Simulation summary

According to r²SCAN+rVV10, GaN (#187) has a cell volume V of 52.69 Å³ and a number of formula units Z of 2.

According to DFT-HSE06, LiLa2SbO6 (P21/c) has a cell volume V of 257.8 Å³ and a number of atoms in the cell of 20.

At the r²SCAN+rVV10 level, Cd3Li2Br8 (#12) shows a cell volume V (26 atoms) of 711.4 Å³.

At the DFT-r2SCAN level, Sn2HgMgP4 (#82) shows a cell volume V of 403.3 Å³ and a number of formula units Z of 2.

At the DFT-r2SCAN level, RbSiH3 (#11) shows a cell volume V (10 atoms) of 183.1 Å³ and a volume per atom of 18.31 Å³.

According to PET-OMAD-S (machine-learned potential), Bi4Cu3La3 (#220) has a cell volume V (40 atoms) of 990.0 Å³ and a volume per atom of 24.75 Å³.

At the DFT-r2SCAN level, AlGaCdZnCa (#5) shows a cell volume V (Z = 2) of 205.5 Å³ and a volume per atom of 20.55 Å³.

At the PBEsol+D3(BJ) level, SrCu2Ag3 (R3m) shows a cell volume V (hexagonal axes, Z = 3) of 315.6 Å³.

At the DFT-HSE06 level, NiPd4 (#12) shows a cell volume V of 144.5 Å³ and a number of atoms in the cell of 10.

According to MACE-MPA-0 (machine-learned potential), PdLi5 (#189) has a cell volume V (6 atoms) of 97.52 Å³.

According to DFT-HSE06, Cs2BaF4 (Pbca) has a cell volume V of 765.5 Å³, a number of atoms in the cell of 28 and a volume per atom of 27.34 Å³.

At the SevenNet-0+D3(BJ) (machine-learned potential) level, NaGaGe (P63/mmc) (remark: doubtful: it relaxed to a cell whose proportions differ from the given one's by over 8%) shows a cell volume V (Z = 2) of 131.8 Å³ and a volume per atom of 21.97 Å³.

According to DFT-r2SCAN, Sc3BiS6 (#11) has a cell volume V of 420.0 Å³ and a number of formula units Z of 2.

According to MEAM (force field), NiFeMn (#8) has a cell volume V of 70.48 Å³, a number of formula units Z of 2 and a volume per atom of 11.75 Å³.

At the DFT-r2SCAN level, NiHfSi (#216) shows a cell volume V of 189.3 Å³ and a number of atoms in the cell of 12.

At the DFT-PBEsol level, Sn4SSe2Te (#99) shows a cell volume V of 217.6 Å³ and a number of formula units Z of 1.

According to PBE+D3(BJ), Ta2SSe3 (Pm) has a cell volume V (6 atoms) of 123.8 Å³.

According to PET-OMAD-S+D3(BJ) (machine-learned potential), CdBr2 (P3m1) has a cell volume V of 241.1 Å³ and a number of formula units Z of 3.

According to PET-MAD-S 1.6 (machine-learned potential), Sn3SiC4 (#215) has a cell volume V of 115.7 Å³ and a number of formula units Z of 1.

According to DFT-PBEsol, AgAuC4P4 (#13) has a cell volume V (Z = 2) of 458.1 Å³ and a volume per atom of 22.90 Å³.

According to DFT-r2SCAN, Pd5Au2Ga (I4/mmm) has a cell volume V of 246.4 Å³, a number of formula units Z of 2 and a volume per atom of 15.40 Å³.

At the DFT-r2SCAN level, InNi4Zr (#216) shows a cell volume V (Z = 4) of 323.0 Å³ and a volume per atom of 13.46 Å³.

At the PET-MAD-S 1.6 (machine-learned potential) level, In7CCl12 (R-3) shows a cell volume V (hexagonal axes, Z = 3) of 1564 Å³.

At the rev-vdW-DF2 level, Ge4S2SeTe (Pm) shows a cell volume V (8 atoms) of 189.1 Å³.

At the PET-OMat-S (machine-learned potential) level, InTi2 (#63) shows a cell volume V (12 atoms) of 223.7 Å³ and a volume per atom of 18.65 Å³.

At the DFT-r2SCAN level, Y2ScTl3 (P-3m1) shows a cell volume V (Z = 1) of 154.7 Å³.

According to r²SCAN+rVV10, RuCsCl6 (#166) has a cell volume V (hexagonal axes, 24 atoms) of 672.5 Å³ and a volume per atom of 28.02 Å³.

According to r²SCAN+rVV10, CaHgI4 (P2/m) has a cell volume V (Z = 1) of 229.0 Å³.

At the DFT-r2SCAN level, Ti2BiNaO6 (#4) shows a cell volume V of 236.4 Å³ and a number of atoms in the cell of 20.

At the r²SCAN+U level, Re4Cu3O12 (#204) shows a cell volume V (Z = 2) of 409.6 Å³.

According to DFT-r2SCAN, Cd3Te2S (Cmc21) has a cell volume V (Z = 4) of 757.0 Å³.

At the SevenNet-l3i5 (machine-learned potential) level, Ni4MgAs2 (#136) shows a cell volume V (Z = 2) of 190.0 Å³.